Simulation summary

Crystal  Symmetry  Case  Functional  Remark  Result  experiment
Li/GaN(0001) Schottky junction  -  -  r2SCAN with HSE06 band edges  this method failed its lab check  barrier height Φ_Bn -0.25 eV; barrier height Φ_Bp 3.41 eV  -
TiIrZn2  F-43m  -  vdW-DF  -  cell volume per atom 15.1 A^3/atom  -
Sc5InAl2  I4/mcm  neutral In-on-Sc antisite (12-fold site), 32-atom cell  PBEsol  -  density of states within about 0.4 eV of the Fermi energy 1.034 states/eV per atom  -
Ho4FeGa12  Im-3m  -  r2SCAN  -  interband part of Im ε(ω) at a photon energy of 0.5 eV 107; interband part of Im ε(ω) at a photon energy of 0.75 eV 57; interband part of Im ε(ω) at a photon energy of 1 eV 52; interband part of Im ε(ω) at a photon energy of 1.25 eV 42; interband part of Im ε(ω) at a photon energy of 1.5 eV 37; interband part of Im ε(ω) at a photon energy of 2 eV 26  -
orthorhombic Er2Cu2O5  Pna2_1  -  r2SCAN and HSE06  -  ε_s 12.1  -
monoclinic Ca8AuSn2  C2/m  -  r2SCAN  -  electric field gradient (EFG) V_zz at tin nuclei 6.32 ×10²¹ V/m²; asymmetry parameter of the electric field gradient at Sn 0.80  -
trigonal Sr3ZnSb2O9  P-3m1  hole transport  r2SCAN + SOC  -  peak relaxation-time-normalized power factor at 300 K 42 ×10¹⁰ W/(m K² s); peak relaxation-time-normalized power factor at 600 K 66 ×10¹⁰ W/(m K² s); peak relaxation-time-normalized power factor at 900 K 76 ×10¹⁰ W/(m K² s)  -
trigonal VMoTeSe3  P3m1  -  HSE06  -  computed VBM–CBM gap 0.00 eV  -
orthorhombic Ca4BiNTe  Cmcm  -  r2SCAN+rVV10  -  incompressibility 50 GPa  -
zincite (zinc oxide)  -  uniaxially strained by +2% along [11-20]  r2SCAN  -  lowest zone-centre optic mode frequency (negative when imaginary) 91.95 1/cm; mean κ_lat (T = 300 K) 48.00 W/m·K; lattice thermal conductivity perpendicular to the c axis at 300 K 46.71 W/m·K; c-axis phonon thermal conductivity κ_ph at T = 300 K 50.58 W/m·K; isotropic average of the lattice thermal conductivity tensor at 300 K in the absence of isotopic disorder 53.02 W/m·K  unstrained ZnO (P63mc): thermal conductivity = 54 W/(m K) (single crystal, along c, 300 K); unstrained ZnO (wurtzite, P63mc): thermal conductivity = 0.54 W/(cm K), or 54 W/(m K) (approximate value), thermal conductivity = 60 W/(m K) (in the basal plane)
hexagonal SrMg2Pd3  P6/mmm  -  r2SCAN  -  Pd 4d orbital occupancy per atom 9.6; DOS-weighted average of E − E_F over occupied Pd 4d states -2.89 eV  -
rhombohedral Cd2TeSe  R3m  -  r2SCAN + SOC  The undoped crystal's own electrons and holes change the coefficient by 10 μV/K or more up to 10¹⁸ per cm³ at 600 K and up to 10¹⁹ at 900 K, and the second set's often at heavier doping and lower temperature too. Those values, of which some even have their sign reversed, hang on the gap, and on giving electrons and holes the same relaxation time. r2SCAN usually makes a gap too narrow. HSE06 gives these bands a gap of 0.77 eV  intrinsic Seebeck coefficient at 300 K with DOS scattering -704 μV K⁻¹; intrinsic Seebeck coefficient at 600 K with DOS scattering -368 μV K⁻¹; intrinsic Seebeck coefficient at 900 K with DOS scattering -253 μV K⁻¹  -